Compound, Symmetry, Method, Remark, Result
AgSe2O5, C2/c, PBE+D3, the magnetic order is undecided, magnetic moment per formula unit 0.00 μB
ZrSi2N4, #4, r²SCAN, -, total spin moment per formula unit 0.00 μB
Bi5Ir2O12, #12, r²SCAN+rVV10, the magnetic order is undecided, total magnetic moment per formula unit 0.00 Bohr magnetons
MnFePd6, #225, PW91, another spin order may be lower, total magnetic moment 8.97 μB per formula unit
FeTiF8, Cmmm, r²SCAN+U+rVV10, -, total magnetic moment 0.00 μB per formula unit
La3Th5P8, #166, r²SCAN, -, magnetic moment 0.00 μB per formula unit
Pb2WO5, #12, r²SCAN, -, total magnetic moment per formula unit 0.00 μB
CdCoSe2, #8, HSE, -, total spin moment per formula unit 0.00 μB